Computed values

1. BaIrO4 (P-1): DFT (r2SCAN) average electron effective mass 19.00 m0